| Formula | Method | Mean combined spin moment of each Ni atom and the polarization it induces [μB] |
|---|---|---|
| pyroxene CaNiGe₂O₆ | r2SCAN+U | 2 |